Computed values

compound  symmetry  method  cell volume [Å³]  number of atoms in the cell
Hg$_3$AsS$_4$Br  P6$_3$mc  r2SCAN  470.3  18